Computed values

| Formula | Symmetry | Method | Result |
|---|---|---|---|
| Sm$_3$NiSi$_2$ | Pnma | r2SCAN | states at the Fermi level per eV per atom of its element (Sm 5d) 0.49; states at the Fermi level per eV per atom of its element (Ni 3d) 0.30; states at the Fermi level per eV per atom of its element (Si 3p) 0.20 |
| Ba$_3$Zn$_4$Sn$_4$ | Immm | r2SCAN | states at the Fermi level per eV per atom of its element (Ba 5d) 0.38; states at the Fermi level per eV per atom of its element (Zn 3d) 0.005; states at the Fermi level per eV per atom of its element (Sn 5s) 0.007; states at the Fermi level per eV per atom of its element (Sn 5p) 0.26 |
| Y2Cu5Ga5 | Pmmm | r2SCAN | states at the Fermi level per eV per atom of its element (Y 4d) 0.94; states at the Fermi level per eV per atom of its element (Cu 3d) 0.11; states at the Fermi level per eV per atom of its element (Ga 4s) 0.051; states at the Fermi level per eV per atom of its element (Ga 4p) 0.29 |
| LaRh$_4$O$_8$ | R$\bar{3}$m | r2SCAN | states at the Fermi level per eV per atom of its element (La 5d) 0.007; states at the Fermi level per eV per atom of its element (La 4f) 0.004; states at the Fermi level per eV per atom of its element (Rh 4d) 0.24; states at the Fermi level per eV per atom of its element (O 2p) 0.073 |
| CuAu$_2$Sn$_4$ | C2/m | r2SCAN | states at the Fermi level per eV per atom of its element (Cu 3d) 0.11; states at the Fermi level per eV per atom of its element (Au 5d) 0.10; states at the Fermi level per eV per atom of its element (Sn 5s) 0.097; states at the Fermi level per eV per atom of its element (Sn 5p) 0.41 |
| Zr2Co3Ni4 | Fmmm | r2SCAN | states at the Fermi level per eV per atom of its element (Zr 4d) 0.53; states at the Fermi level per eV per atom of its element (Co 3d) 0.62; states at the Fermi level per eV per atom of its element (Ni 3d) 0.43 |
| ScPd$_2$Ga$_2$ | Pmmn | r2SCAN | states at the Fermi level per eV per atom of its element (Sc 3d) 0.92; states at the Fermi level per eV per atom of its element (Pd 4d) 0.25; states at the Fermi level per eV per atom of its element (Ga 4s) 0.057; states at the Fermi level per eV per atom of its element (Ga 4p) 0.41 |
| CuPSe2 | Pnma | r2SCAN | states at the Fermi level per eV per atom of its element (Cu 3d) 0.39; states at the Fermi level per eV per atom of its element (P 3p) 0.15; states at the Fermi level per eV per atom of its element (Se 4p) 0.36 |